First-principles data

Task: estimate the PET-OMat-S (machine-learned potential) result for Ta3P5 in Cmcm (remark: doubtful: this method may have relaxed the cell to another structure than the given one).
Answer: volume of the conventional unit cell (Z = 4) 612.2 Å³

Task: estimate the DFT-PBEsol result for Al2AgNi in #160.
Answer: unit cell volume (hexagonal axes) 173.9 Å³, number of atoms in the cell 12 and volume per atom 14.49 Å³

Q: What does DFT-PBEsol give for Zn2SnSe3 in #71?
A: The cell volume V (Z = 2) is 249.2 Å³.

Q: What does HISS+SOC give for In5RhLa in #123?
A: The volume of the unit cell is 166.6 Å³, the number of atoms in the cell is 7 and the volume per atom is 23.80 Å³.